Simulation summary

Within r2SCAN, Co6Hf4InMg3 (#6) is found to have an average of the 13 shortest interatomic distances from the In site of 2.855 Å.